First-principles data

crystal	space group	functional	remark	result
PrCd(111) on HfS₂(0001)	-	r2SCAN+rVV10 with HSE06 band edges	this method failed a lab check: a barrier's change between two metals on one substrate; 4f levels left out	n-type Schottky barrier height 0.26 eV; p-type Schottky barrier height 1.59 eV
BaNbBiO₆	P312	PET-MAD-S 1.6+D3(BJ) (machine-learned potential)	-	wavenumber of the lowest-lying optical phonon at the Brillouin zone centre (negative if imaginary) 68.22 cm^-1
MgZn6Mn12O24	P1	r2SCAN+U	-	energy above hull (E_hull) 77 meV atom⁻¹; calculated density 5.20 g/cc
C₁₄H₁₇ClN₂O₃	P-1	HSE	-	calculated minimum direct band gap 2.80 eV; calculated Eg (with SOC) 2.79 eV